## Cd4TeSeS2 (I-42m, #121), point defect V_S
DFT-HSE06 results
remark: further charges may be stable
transition level above valence band (+2/0): 1.22 eV
transition level below conduction band (+2/0): 0.37 eV

## Ca2HfZrO6 (calcium hafnium zirconium oxide) (P2_1/c, #14), point defect N_O, Wyckoff 4e, x = 0.14, y = 0.2, z = 0.44
DFT-HSE06 results
remark: further charges may be stable
transition level above valence band (+3/+2): 1.30 eV
transition level below conduction band (+3/+2): 4.55 eV
transition level above valence band (+2/0): 2.00 eV
transition level below conduction band (+2/0): 3.85 eV
transition level above valence band (0/-1): 2.25 eV
transition level below conduction band (0/-1): 3.61 eV

## YSc2In3Se6 (yttrium scandium indium selenide) (C2/m, #12), point defect Mg_Sc
r²SCAN+rVV10 with HSE06 band edges results
transition level above valence band (0/-1): 0.00 eV
transition level below conduction band (0/-1): 0.73 eV

## wolframite-type scandium orthotantalate (P2/c, #13), point defect Ta_i
DFT-HSE06 results
remark: further charges may be stable
transition level above valence band (+1/0): 4.63 eV
transition level below conduction band (+1/0): 1.20 eV
transition level above valence band (0/-1): 4.80 eV
transition level below conduction band (0/-1): 1.02 eV
transition level above valence band (-1/-2): 5.27 eV
transition level below conduction band (-1/-2): 0.56 eV

## Cd2SnSiAs4 (I-4, #82), point defect Sb_Sn
r²SCAN+rVV10 with HSE06 band edges results
transition level above valence band (+1/0): 0.91 eV
transition level below conduction band (+1/0): 0.00 eV

## BaSbO2Cl (Cmcm, #63), point defect H_i
r²SCAN with HSE06 band edges results
transition level above valence band (+1/-1): 2.47 eV
transition level below conduction band (+1/-1): 1.51 eV

## Pb2ZrTiO6 (R3m), H on O's site, site 9b at 0.17 0.83 0.29
DD-RSH-CAM results
transition level above valence band (+1/0): 2.82 eV
transition level below conduction band (+1/0): 1.53 eV

## LuBiO3 (lutetium bismuth oxide) (C2/c, #15), point defect V_O, 8f site at (0.15, 0.04, 0.83)
r²SCAN with HSE06 band edges results
remark: further charges may be stable
transition level above valence band (+2/0): 2.92 eV
transition level below conduction band (+2/0): 1.18 eV
transition level above valence band (0/-2): 3.30 eV
transition level below conduction band (0/-2): 0.80 eV

## Ra2In2O5 (Ima2), Dy on In's site, site 4a at 0 0 0.5
r²SCAN with HSE06 band edges results
remark: Its formation energy is below zero at every Fermi level, so either the crystal takes up this defect in bulk, or a competing phase that would limit it isn't listed; 4f levels left out
transition level above valence band (+1/0): 0.13 eV
transition level below conduction band (+1/0): 1.76 eV

## Zr3SiO8 (I-42m), Al on Zr's site, site 4d at 0 0.5 0.25
DFT-HSE06 results
remark: further charges may be stable
transition level above valence band (+1/-1): 0.73 eV
transition level below conduction band (+1/-1): 4.93 eV

## calcium selenogallate (CaGa2Se4) (Fddd, #70), point defect Li_Ca, 16g site at (0.12, 0.12, 0.37)
r²SCAN with HSE06 band edges results
remark: further charges may be stable
transition level above valence band (0/-1): 0.43 eV
transition level below conduction band (0/-1): 2.60 eV

## Mg4TiN4 (magnesium titanium nitride) (P-1, #2), point defect N_i
DFT-HSE06 results
remark: further charges may be stable
transition level above valence band (+3/+2): 0.24 eV
transition level below conduction band (+3/+2): 2.54 eV
transition level above valence band (+2/+1): 0.92 eV
transition level below conduction band (+2/+1): 1.87 eV
transition level above valence band (+1/0): 1.13 eV
transition level below conduction band (+1/0): 1.66 eV

## α-ZnP2O6 (C2/c), O vacancy, site 8f at 0.15 0.49 0.46
DD-RSH-CAM results
remark: further charges may be stable
transition level above valence band (+2/0): 5.27 eV
transition level below conduction band (+2/0): 4.50 eV
transition level above valence band (0/-1): 7.48 eV
transition level below conduction band (0/-1): 2.29 eV
transition level above valence band (-1/-2): 7.75 eV
transition level below conduction band (-1/-2): 2.03 eV

## La2O3 glass, point defect F_i, averaged over sites
DFT-r2SCAN results
remark: the same calculation in HSE06 failed its lab check; a learned potential made the glass
transition level above valence band (0/-1): 0.15 eV

## calcium scandium oxide (CaSc2O4) (Cmcm, #63), point defect V_Sc
DFT-HSE06 results
transition level above valence band (+1/-2): 1.27 eV
transition level below conduction band (+1/-2): 3.21 eV
transition level above valence band (-2/-3): 1.57 eV
transition level below conduction band (-2/-3): 2.91 eV

## germanium(IV) nitride (Ge3N4) (P31c, #159), point defect O_N, 6c site (0.0, 0.68, 0.04)
r²SCAN with HSE06 band edges results
transition level above valence band (+1/-1): 3.16 eV
transition level below conduction band (+1/-1): 0.64 eV

## h-boron nitride, Al_B–Al_B
PBE0 results
remark: Al_B–Al_B(0) has rearranged away from the named sites
transition level above valence band (+1/0): 0.65 eV

## pyrite-type GeN2 (Pa-3), interstitial H
DFT-HSE06 results
transition level above valence band (+1/-1): 1.48 eV
transition level below conduction band (+1/-1): 2.38 eV

## Ba3Y2O6 (I4/mmm), Ba vacancy, site 4e at 0 0 0.18
r²SCAN with HSE06 band edges results
remark: further charges may be stable
transition level above valence band (-1/-2): 0.72 eV
transition level below conduction band (-1/-2): 3.27 eV

## K2Zr(BO3)2 (R-3m, #166), point defect Nd_K
r²SCAN with HSE06 band edges results
remark: further charges may be stable; 4f levels left out
transition level above valence band (+2/+1): 4.31 eV
transition level below conduction band (+2/+1): 0.98 eV
transition level above valence band (+1/0): 4.61 eV
transition level below conduction band (+1/0): 0.68 eV

## K2SrP4O12 (I-4), F on O's site, site 8g at 0.11 0.69 0.04
DFT-HSE06 results
transition level above valence band (+1/-1): 5.00 eV
transition level below conduction band (+1/-1): 2.64 eV

## Bi6SeO12 (R-3, #148), point defect O_i
DFT-HSE06 results
transition level above valence band (-1/-2): 1.92 eV
transition level below conduction band (-1/-2): 1.11 eV

## Al2MgO4 glass, point defect Na_i, averaged over sites
DFT-HSE06 results
remark: this method failed its lab check; a learned potential made the glass; the carrier often lies away from the defect
transition level above valence band (+1/0): 5.08 eV
transition level below conduction band (+1/0): 0.10 eV

## double perovskite NaCa2IO6, point defect V_O, Wyckoff 4e, x = 0.18, y = 0.17, z = 0.45
r²SCAN with HSE06 band edges results
remark: further charges may be stable
transition level above valence band (+2/+1): 1.82 eV
transition level below conduction band (+2/+1): 3.07 eV
transition level above valence band (+1/0): 2.14 eV
transition level below conduction band (+1/0): 2.75 eV